Calculated properties

Sb2As3Se9 [P21/c] / HSE06 / calculated band gap: 1.70 eV
Na₂Ag₂ThS₄ [C2/m] / r²SCAN / Bader partial charge averaged over Na sites: 0.87 e / Bader partial charge averaged over Ag sites: 0.29 e / Bader partial charge averaged over Th sites: 2.32 e / Bader partial charge averaged over S sites: -1.16 e